Simulation summary

| Compound | Symmetry | Theory | B$_0$ [GPa] |
|---|---|---|---|
| tetragonal Co$_4$Fe$_3$Ge | P4/mmm | r2SCAN meta-GGA | 200 |
| orthorhombic Al$_4$CuIrSr$_2$ | Amm2 | r2SCAN meta-GGA | 59 |
| TiNi6In | P4/mmm | r2SCAN meta-GGA | 192 |
| hexagonal ZnAgBa | P$\bar{6}$m2 | r2SCAN meta-GGA | 34 |